Computed values

When Hf3RuGa2 in P4/mmm is calculated with PBEsol+DMFT, the electronic heat capacity coefficient γ is 10.230 mJ/(mol K²). We ran r2SCAN on Bi2HfF11 in Ibam, no. 72 and found that its energy above hull is 85 meV/atom, its cohesive energy is 4.38 eV/atom, its states at Fermi level is 0.22 per eV per atom, its unenhanced Sommerfeld coefficient is 7.3 mJ/(mol K²), its density is 6.13 g/cm³ and its formation energy with spin-orbit coupling is -2.816 eV/atom. We ran PBEsol+DMFT on NiRu in Pm-3m, no. 221 (lattice fixed to that of NiMn) and found that its electronic heat capacity coefficient γ is 7.562 mJ/(mol K²). When Ba3Hf2TiO9 in P-3m1, no. 164 is calculated with r2SCAN, the isochoric heat capacity (50 K) is 63 J/(mol K), the isochoric heat capacity (100 K) is 154 J/(mol K), the isochoric heat capacity (200 K) is 261 J/(mol K), the isochoric heat capacity (298 K) is 309 J/(mol K), the isochoric heat capacity (600 K) is 354 J/(mol K) and the isochoric heat capacity (1000 K) is 368 J/(mol K). When CrBON in Pmc21, no. 26 is calculated with r2SCAN, the vibrational entropy (50 K) is 1.2 J/(mol K), the vibrational entropy (100 K) is 6.4 J/(mol K), the vibrational entropy (200 K) is 24.4 J/(mol K), the vibrational entropy (298 K) is 44.4 J/(mol K), the vibrational entropy (600 K) is 95.6 J/(mol K) and the vibrational entropy (1000 K) is 141.6 J/(mol K). When Ti2NbP in Cmcm is calculated with r2SCAN, the energy above hull is 0.0 meV/atom, the cohesive energy is 5.68 eV/atom, the states at Fermi level is 0.62 per eV per atom, the unenhanced Sommerfeld coefficient is 5.80 mJ/(mol K²) and the density is 5.86 g/cm³. When Rh5Pt in Cmmm, no. 65 is calculated with PBEsol+DMFT, the electronic heat capacity coefficient γ is 24.270 mJ/(mol K²). When MgAl2B6 in R-3m, no. 166 is calculated with LDA, the mean linear thermal expansion coefficient at 300 K is 8.090 10⁻⁶/K, the mean Grüneisen parameter at 300 K is 1.512, the heat capacity at constant pressure at 300 K is 139.50 J/(mol K) and the entropy at 298.15 K is 96.39 J/(mol K). When MnTi4Te8 in C2/m, no. 12 is calculated with r²SCAN+rVV10, the energy above hull is 3 meV/atom, the cohesive energy is 4.13 eV/atom, the states at Fermi level is 0.45 per eV per atom, the unenhanced Sommerfeld coefficient is 13.7 mJ/(mol K²), the density is 6.21 g/cm³ and the formation energy with spin-orbit coupling is -0.803 eV/atom. When Ni5AlSe2 in I4/mmm is calculated with PBEsol+DMFT, the electronic heat capacity coefficient γ is 14.096 mJ/(mol K²). We ran r²SCAN+U on MnSc2CrO6 in P21/c and found that its vibrational entropy (50 K) is 5 J/(mol K), its vibrational entropy (100 K) is 27 J/(mol K), its vibrational entropy (200 K) is 95 J/(mol K), its vibrational entropy (298 K) is 160 J/(mol K), its vibrational entropy (600 K) is 308 J/(mol K) and its vibrational entropy (1000 K) is 429 J/(mol K). When CrSn2Se4 in Pbam, no. 55 is calculated with r2SCAN, the energy above hull is 77 meV/atom, the cohesive energy is 3.38 eV/atom, the states at Fermi level is 0.39 per eV per atom, the unenhanced Sommerfeld coefficient is 6.37 mJ/(mol K²), the density is 5.61 g/cm³ and the formation energy with spin-orbit coupling is -0.503 eV/atom. When Y2MgPd4Ge3 in P-4m2 is calculated with r2SCAN, the energy above hull is 63 meV/atom, the cohesive energy is 4.62 eV/atom, the states at Fermi level is 0.51 per eV per atom, the unenhanced Sommerfeld coefficient is 12.0 mJ/(mol K²) and the density is 7.57 g/cm³. When YNb2Pd9 in I4/mmm, no. 139 is calculated with r2SCAN, the energy above hull is 29 meV/atom, the cohesive energy is 5.05 eV/atom, the states at Fermi level is 0.31 per eV per atom, the unenhanced Sommerfeld coefficient is 8.8 mJ/(mol K²) and the density is 10.67 g/cm³. When CaIr2Al2 in P4/mbm, no. 127 is calculated with r2SCAN, the energy above hull is 45 meV/atom, the cohesive energy is 5.52 eV/atom, the states at Fermi level is 0.27 per eV per atom, the unenhanced Sommerfeld coefficient is 3.25 mJ/(mol K²), the density is 9.91 g/cm³ and the formation energy with spin-orbit coupling is -0.797 eV/atom. When Zn2P2S6 in C2/m is calculated with r²SCAN+rVV10, the vibrational entropy (50 K) is 29 J/(mol K), the vibrational entropy (100 K) is 89 J/(mol K), the vibrational entropy (200 K) is 196 J/(mol K), the vibrational entropy (298 K) is 276 J/(mol K), the vibrational entropy (600 K) is 436 J/(mol K) and the vibrational entropy (1000 K) is 560 J/(mol K). We ran r²SCAN+rVV10 on Mg2Al2Se3S2 in P-3m1, no. 164 and found that its isochoric heat capacity (50 K) is 47.7 J/(mol K), its isochoric heat capacity (100 K) is 114.3 J/(mol K), its isochoric heat capacity (200 K) is 178.2 J/(mol K), its isochoric heat capacity (298 K) is 199.8 J/(mol K), its isochoric heat capacity (600 K) is 217.8 J/(mol K) and its isochoric heat capacity (1000 K) is 222.3 J/(mol K). When TiPd8Sb2 in C2/m, no. 12 is calculated with r2SCAN, the energy above hull is 43 meV/atom, the cohesive energy is 4.35 eV/atom, the states at Fermi level is 0.34 per eV per atom, the unenhanced Sommerfeld coefficient is 8.8 mJ/(mol K²), the density is 10.58 g/cm³ and the formation energy with spin-orbit coupling is -0.476 eV/atom. We ran r2SCAN on Mg4In2N in I41/amd, no. 141 and found that its vibrational entropy (50 K) is 18.2 J/(mol K), its vibrational entropy (100 K) is 63.0 J/(mol K), its vibrational entropy (200 K) is 144.9 J/(mol K), its vibrational entropy (298 K) is 204.4 J/(mol K), its vibrational entropy (600 K) is 319.9 J/(mol K) and its vibrational entropy (1000 K) is 407.4 J/(mol K). When a chromium diboride(11-20) slab (CrB2) in R-3m, no. 166 (film 4.3 angstroms in thickness) is calculated with PBEsol+DMFT, the electronic heat capacity coefficient γ is 6.261 mJ/(mol K²). When PdPtGe2 in P-3m1, no. 164 is calculated with r2SCAN, the energy above hull is 69 meV/atom, the cohesive energy is 4.78 eV/atom, the states at Fermi level is 0.45 per eV per atom, the unenhanced Sommerfeld coefficient is 4.24 mJ/(mol K²), the density is 10.88 g/cm³ and the formation energy with spin-orbit coupling is -0.380 eV/atom. When BaRh2GeAs in I4mm, no. 107 ((001) biaxial strain, ε = +3%) is calculated with PBEsol+DMFT, the electronic heat capacity coefficient γ is 8.460 mJ/(mol K²). We ran r²SCAN+rVV10 on melt-quenched amorphous Hf0.7Al0.3OxNy (N/(N+O) = 0.5) (remark: a learned potential made the glass) and found that its vibrational entropy at 300 K is 2.25 k_B per atom and its zero-point energy is 74.2 meV/atom. When Sr2AlSnS5 in Cmc21, no. 36 is calculated with r2SCAN, the energy above hull is 68 meV/atom, the cohesive energy is 4.36 eV/atom, the states at Fermi level is 0.30 per eV per atom, the unenhanced Sommerfeld coefficient is 6.39 mJ/(mol K²), the density is 3.72 g/cm³ and the formation energy with spin-orbit coupling is -1.561 eV/atom. When CuS in R3m is calculated with PBEsol+DMFT, the electronic heat capacity coefficient γ is 3.320 mJ/(mol K²). We ran r2SCAN on ZrNiGe in P63mc, no. 186 and found that its energy above hull is 31 meV/atom, its cohesive energy is 5.57 eV/atom, its states at Fermi level is 0.20 per eV per atom, its unenhanced Sommerfeld coefficient is 1.41 mJ/(mol K²) and its density is 7.76 g/cm³. We ran r2SCAN on Sr2ScGaO5 in Ima2, no. 46 and found that its isochoric heat capacity (50 K) is 32.4 J/(mol K), its isochoric heat capacity (100 K) is 86.4 J/(mol K), its isochoric heat capacity (200 K) is 151.2 J/(mol K), its isochoric heat capacity (298 K) is 181.8 J/(mol K), its isochoric heat capacity (600 K) is 211.5 J/(mol K) and its isochoric heat capacity (1000 K) is 219.6 J/(mol K). We ran r2SCAN on BaMg6Si2 in P4/mmm, no. 123 and found that its energy above hull is 34 meV/atom, its cohesive energy is 2.61 eV/atom, its states at Fermi level is 0.29 per eV per atom, its unenhanced Sommerfeld coefficient is 6.12 mJ/(mol K²) and its density is 2.67 g/cm³. When Ni5Ge in C2/m, no. 12 is calculated with PBEsol+DMFT, the electronic heat capacity coefficient γ is 27.870 mJ/(mol K²). We ran r2SCAN on NiSbAs in Pmn21 and found that its energy above hull is 11 meV/atom, its cohesive energy is 3.58 eV/atom, its states at Fermi level is 0.43 per eV per atom, its unenhanced Sommerfeld coefficient is 3.06 mJ/(mol K²), its density is 7.60 g/cm³ and its formation energy with spin-orbit coupling is -0.223 eV/atom. We ran r2SCAN on Tl2TiO3 in Pnma and found that its vibrational entropy (50 K) is 40.2 J/(mol K), its vibrational entropy (100 K) is 83.4 J/(mol K), its vibrational entropy (200 K) is 147.6 J/(mol K), its vibrational entropy (298 K) is 194.4 J/(mol K), its vibrational entropy (600 K) is 288.6 J/(mol K) and its vibrational entropy (1000 K) is 362.4 J/(mol K). When AgPuTiS4 in Imma is calculated with r2SCAN, the energy above hull is 13 meV/atom, the cohesive energy is 4.66 eV/atom, the states at Fermi level is 0.42 per eV per atom, the unenhanced Sommerfeld coefficient is 7.00 mJ/(mol K²), the density is 5.59 g/cm³ and the formation energy with spin-orbit coupling is -1.428 eV/atom.